First-principles data

crystal  space group  theory  remark  result
K6OBr2Cl2  C2/m  r2SCAN+rVV10  -  cell volume 722.0 Å³; number of formula units Z 2; volume per atom 32.82 Å³
FeIrAs (iron iridium arsenide)  P-62m, #189  rSCAN  doubtful  unit cell volume 131.9 Å³; number of formula units Z 3
Ir4Mg2CdSi (iridium magnesium cadmium silicide)  Fmm2, #42  HSE12s  -  unit cell volume (32 atoms) 458.6 Å³
Sr3CaS3O  Amm2, #38  MACE-MPA-0+D3(BJ) (machine-learned potential)  -  cell volume V (Z = 2) 374.6 Å³
Ba2ZnTeO6  C2/m  r2SCANh  -  unit cell volume (Z = 4) 560.0 Å³
MoNbSi4 (molybdenum niobium silicide)  Amm2, #38  PET-MAD-S 1.6 (machine-learned potential)  doubtful: it relaxed to a cell whose proportions differ from the given one's by over 8%  unit cell volume (Z = 2) 169.7 Å³
Cd5SSe4  R3m, #160  MACE-MPA-0 (machine-learned potential)  -  unit cell volume (hexagonal axes) 883.3 Å³; number of atoms in the cell 30
Ag5CuGaSn intermetallic  Pmm2, #25  PET-OMat-S (machine-learned potential)  -  unit cell volume 141.6 Å³; number of atoms in the cell 8
manganese orthotellurate (Mn3TeO6)  R-3, #148  DFT-PBEsol  not the ground state  conventional cell volume (hexagonal axes) 721.2 Å³; number of atoms in the cell 60; volume per atom 12.02 Å³
Mg2Y3ScPd6 intermetallic  I4mm, #107  DFT-PBEsol  -  unit-cell volume 445.5 Å³; number of formula units Z 2
Nb12CrAl5C6 (niobium chromium aluminum carbide)  P-62m, #189  DFT (r2SCAN)  -  unit-cell volume (24 atoms) 351.1 Å³
RbMg3ZnPAs2  Pmm2, #25  DFT (r2SCAN)  -  volume of the conventional unit cell (Z = 1) 195.2 Å³
Ba2NiWO6  Fm-3m  MACE-MPA-0 (machine-learned potential)  -  unit cell volume 552.2 Å³; number of atoms in the cell 40
LiFe2IO6  R3, #146  CAM-B3LYP  -  cell volume V (hexagonal axes, Z = 3) 351.3 Å³
YbHgSn intermetallic  P6_3mc, #186  DFT-PBEsol  -  unit cell volume (Z = 2) 148.9 Å³
HfVTa2Ge2 (hafnium vanadium tantalum germanide)  I4mm, #107  hybrid DFT (HSE06)  -  unit cell volume 206.7 Å³; number of formula units Z 2